Crystal, Space group, Theory, Frequency increase Δω of the highest Raman mode on a linear contraction of 1% [cm⁻¹]
CuAu-ordered CuAlSe₂, P-4m2, DFT-r2SCAN, 11.2